Computed values

1. Br (I4/mmm): DFT-LDA unit cell volume (2 atoms) 52.84 Å³
2. ZnAg3 (P63/mmc): DFT (r2SCAN) conventional cell volume 131.8 Å³, number of atoms in the cell 8, volume per atom 16.47 Å³